Computed values

CmIr2 in No. 227 by DFT (r2SCAN) → perceptual lightness L* 85, CIELAB red-green coordinate a* 1, colour coordinate b* 3, CIE 1976 a,b chroma 3
SnInPd2 in No. 59 by DFT (r2SCAN) → perceptual lightness L* 82, CIELAB red-green coordinate a* 2, colour coordinate b* 3, CIE 1976 a,b chroma 3
Pt2RhSi in C2/m by DFT (r2SCAN) → perceptual lightness L* 80, CIELAB red-green coordinate a* 0.00, colour coordinate b* 1, CIE 1976 a,b chroma 1
GaAgLa in No. 44 by DFT (r2SCAN) → perceptual lightness L* 80, CIELAB red-green coordinate a* -1, colour coordinate b* 3, CIE 1976 a,b chroma 3
Y6CSe3S2 in No. 12 by DFT (r2SCAN) → perceptual lightness L* 54, CIELAB red-green coordinate a* 28, colour coordinate b* 4, CIE 1976 a,b chroma 28
Ag2Ca4N in No. 141 by DFT (r2SCAN) → perceptual lightness L* 73, CIELAB red-green coordinate a* -5, colour coordinate b* 0.00, CIE 1976 a,b chroma 5
Ga2AgBa in No. 166 by DFT (r2SCAN) → perceptual lightness L* 72, CIELAB red-green coordinate a* 2, colour coordinate b* 4, CIE 1976 a,b chroma 4
Zn5Au2Ag2 in No. 12 by DFT (r2SCAN) → perceptual lightness L* 89, CIELAB red-green coordinate a* 2, colour coordinate b* 2, CIE 1976 a,b chroma 3
PtPd2BaAs2 in No. 139 by DFT (r2SCAN) → perceptual lightness L* 66, CIELAB red-green coordinate a* -3, colour coordinate b* 1, CIE 1976 a,b chroma 3
Zn5Ir6Zr in No. 65 by DFT (r2SCAN) → perceptual lightness L* 74, CIELAB red-green coordinate a* 0.00, colour coordinate b* 0.00, CIE 1976 a,b chroma 0.00
BiPt10La in No. 47 by DFT (r2SCAN) → perceptual lightness L* 82, CIELAB red-green coordinate a* 1, colour coordinate b* 2, CIE 1976 a,b chroma 2
GaZn3Mg in No. 11 by DFT (r2SCAN) → perceptual lightness L* 90, CIELAB red-green coordinate a* 0.00, colour coordinate b* -2, CIE 1976 a,b chroma 2